Computed values

MnFeB (P$\bar{1}$); r2SCAN meta-GGA; distance to the convex hull: 88 meV/atom; crystal binding energy relative to isolated atoms: 4.92 eV per atom; total density of states (TDOS) at E$_F$: 0.39 per eV per atom; γ$_{band}$: 2.76 mJ/(mol K²); density: 7.14 g/cc
LaScIn (P4/nmm); r2SCAN meta-GGA; distance to the convex hull: 104 meV/atom; crystal binding energy relative to isolated atoms: 3.84 eV per atom; total density of states (TDOS) at E$_F$: 0.54 per eV per atom; γ$_{band}$: 3.78 mJ/(mol K²); density: 5.72 g/cc
Pd$_3$In(0001) slab (P6$_3$/mmc), thickness t = 15.9 Å; PBEsol+DMFT; electronic heat capacity coefficient: 3.744 mJ/(mol K²)
Y$_8$Sb$_4$AsSe$_3$ (R$\bar{3}$m); r2SCAN+rVV10; distance to the convex hull: 16 meV/atom; crystal binding energy relative to isolated atoms: 5.28 eV per atom; total density of states (TDOS) at E$_F$: 0.33 per eV per atom; γ$_{band}$: 12.5 mJ/(mol K²); density: 5.88 g/cc; formation energy with SOC: -1.713 eV per atom
Rb (Im$\bar{3}$m); r2SCAN meta-GGA (remark: At 298 K the displacement of Rb is too large for harmonic theory to hold); constant-volume heat capacity (Cv, 50 K): 23.2 J/(mol K); constant-volume heat capacity (Cv, 100 K): 24.5 J/(mol K); constant-volume heat capacity (Cv, 200 K): 24.8 J/(mol K); constant-volume heat capacity (Cv, 298 K): 24.9 J/(mol K); constant-volume heat capacity (Cv, 600 K): 24.9 J/(mol K); constant-volume heat capacity (Cv, 1000 K): 24.9 J/(mol K) [experiment: heat capacity = 31.1 J/(mol K) (298 K)]
TaFe (Pm$\bar{3}$m); r2SCAN meta-GGA; distance to the convex hull: 43 meV/atom; crystal binding energy relative to isolated atoms: 6.36 eV per atom; total density of states (TDOS) at E$_F$: 0.60 per eV per atom; γ$_{band}$: 2.82 mJ/(mol K²); density: 13.7 g/cc; formation energy with SOC: -0.063 eV per atom
TaNb$_2$AuC$_2$S (R3m); r2SCAN, harmonic; ratio of upper to lower edge energy of the lowest-energy phonon gap with the r2SCAN meta-GGA (taken as 1 if gapless): 1.26; zero-point energy E$_{ZP}$ from r2SCAN phonons: 56.7 meV/atom; r²SCAN-calculated S$_{vib}$ at 298 K: 173.6 J/(mol K)
Hf$_5$CoRh$_4$ (P4/mmm); r2SCAN meta-GGA; distance to the convex hull: 50 meV/atom; crystal binding energy relative to isolated atoms: 6.62 eV per atom; total density of states (TDOS) at E$_F$: 0.66 per eV per atom; γ$_{band}$: 15.5 mJ/(mol K²); density: 13.32 g/cc; formation energy with SOC: -0.796 eV per atom
Ba$_4$Sb$_2$O (I4mm); r2SCAN+rVV10; constant-volume heat capacity (Cv, 50 K): 100.1 J/(mol K); constant-volume heat capacity (Cv, 100 K): 142.1 J/(mol K); constant-volume heat capacity (Cv, 200 K): 163.8 J/(mol K); constant-volume heat capacity (Cv, 298 K): 169.4 J/(mol K); constant-volume heat capacity (Cv, 600 K): 173.6 J/(mol K); constant-volume heat capacity (Cv, 1000 K): 174.3 J/(mol K)
Na4Cd3PaO8 (R-3m); r2SCAN meta-GGA; distance to the convex hull: 40 meV/atom; crystal binding energy relative to isolated atoms: 4.24 eV per atom; total density of states (TDOS) at E$_F$: 0.23 per eV per atom; γ$_{band}$: 8.8 mJ/(mol K²); density: 6.14 g/cc; formation energy with SOC: -1.954 eV per atom
W$_2$Al$_3$Ge (P1); r2SCAN meta-GGA; distance to the convex hull: 48 meV/atom; crystal binding energy relative to isolated atoms: 5.19 eV per atom; total density of states (TDOS) at E$_F$: 0.23 per eV per atom; γ$_{band}$: 3.18 mJ/(mol K²); density: 9.61 g/cc; formation energy with SOC: -0.078 eV per atom
Hf$_6$FeAs$_2$ (P$\bar{6}$2m); PBEsol+DMFT; electronic heat capacity coefficient: 20.475 mJ/(mol K²)
NdRh₄B₄ (P4₂/nmc); r2SCAN meta-GGA; constant-volume heat capacity (Cv, 50 K): 40.5 J/(mol K); constant-volume heat capacity (Cv, 100 K): 95.4 J/(mol K); constant-volume heat capacity (Cv, 200 K): 158.4 J/(mol K); constant-volume heat capacity (Cv, 298 K): 187.2 J/(mol K); constant-volume heat capacity (Cv, 600 K): 213.3 J/(mol K); constant-volume heat capacity (Cv, 1000 K): 220.5 J/(mol K)
Ba$_3$Fe$_2$TiO$_9$ (P6$_3$mc); r2SCAN+U; phonon entropy S$_{ph}$(50 K): 21 J/(mol K); phonon entropy S$_{ph}$(100 K): 84 J/(mol K); phonon entropy S$_{ph}$(200 K): 218 J/(mol K); phonon entropy S$_{ph}$(298 K): 330 J/(mol K); phonon entropy S$_{ph}$(600 K): 564 J/(mol K); phonon entropy S$_{ph}$(1000 K): 748 J/(mol K)
PuAu$_2$Si$_2$ (I4/mmm); r2SCAN meta-GGA; distance to the convex hull: 0.0 meV/atom; crystal binding energy relative to isolated atoms: 4.41 eV per atom; total density of states (TDOS) at E$_F$: 0.68 per eV per atom; γ$_{band}$: 8.00 mJ/(mol K²); density: 12.32 g/cc; formation energy with SOC: -0.525 eV per atom
InSe$_3$ (P1); r2SCAN+rVV10; phonon entropy S$_{ph}$(50 K): 34.0 J/(mol K); phonon entropy S$_{ph}$(100 K): 74.8 J/(mol K); phonon entropy S$_{ph}$(200 K): 132.4 J/(mol K); phonon entropy S$_{ph}$(298 K): 169.6 J/(mol K); phonon entropy S$_{ph}$(600 K): 238.0 J/(mol K); phonon entropy S$_{ph}$(1000 K): 288.4 J/(mol K)